SrRh2B2 (space group Fddd)
functional: r2SCAN
unit-cell volume: 603.6 Å³
number of formula units Z: 8
volume per atom: 15.09 Å³

Bi2 Ir1 Se5 (space group C2/m)
functional: HSE06+D3
unit-cell volume (Z = 4): 776.3 Å³

C1 Ti2 (space group P-62m)
functional: PBEsol
unit-cell volume: 101.7 Å³
number of atoms in the cell: 9
volume per atom: 11.30 Å³

Ga1 N1 O1 Zn1 (space group Pmc21)
functional: r2SCAN
unit-cell volume (Z = 2): 93.12 Å³

Ag2TiTeO6 (space group R3)
functional: r2SCAN+rVV10
unit-cell volume (hexagonal axes): 389.1 Å³
number of atoms in the cell: 30

Ge2 Ir3 La1 (space group P6/mmm)
functional: optB88-vdW
unit-cell volume (6 atoms): 108.6 Å³
volume per atom: 18.09 Å³

O6 Si2 Ti1 (space group Cc)
functional: r2SCAN
unit-cell volume (36 atoms): 520.6 Å³
volume per atom: 14.46 Å³

Mg4 Sb2 Sr1 Te2 (space group R-3m)
functional: r2SCAN+rVV10
unit-cell volume (hexagonal axes, 27 atoms): 764.6 Å³
volume per atom: 28.32 Å³

TiSe2 (space group P63/mmc)
functional: GFN1-xTB (tight binding)
remark: doubtful: it relaxed to a cell whose proportions differ from the given one's by over 8%
unit-cell volume: 116.2 Å³
number of formula units Z: 2

Mo1 S1 Sc2 (space group R-3m)
functional: r2SCAN
unit-cell volume (hexagonal axes): 224.3 Å³
number of formula units Z: 3

beta-BaZn2As2 (space group I4/mmm)
functional: r2SCAN
unit-cell volume: 230.6 Å³
number of formula units Z: 2

In1 O8 Rh2 Sc1 Zn2 (space group C2/m)
functional: MACE-MPA-0 (machine-learned potential)
unit-cell volume (28 atoms): 338.0 Å³
volume per atom: 12.07 Å³